Calculated properties

- amorphous In52Zn48 oxide: r²SCAN+rVV10 (remark: a learned potential made the glass) density 6.39 g/cm³
- glassy Si24As7Se69: r²SCAN+rVV10 (remark: a learned potential made the glass) density 3.559 g/cm³, Young's modulus 11.343 GPa, mean coordination 2.553, mean bond length 2.318 Å, formation energy -0.299 eV/atom